* Ag2Ga2Te3Se (C2): r2SCAN+rVV10 and r2SCAN electron polaron coupling constant α 0.150, polaron binding energy for electrons 3.5 meV, polaron mass for electrons 0.087 m0, valence-band Fröhlich constant 0.275, binding energy of the hole polaron 6.5 meV, mean longitudinal optical phonon energy 24 meV